DFT-r2SCAN predicts that Sr3Pd2Au2Si4 (Immm) has a states at the Fermi level of 0.48 per eV per atom.